First-principles data

When BiHfTaO₆ [Pna2₁] is calculated with Slack's formula on r²SCAN's elastic constants, the lattice thermal conductivity at room temperature from the Slack model is 4.8 W/mK.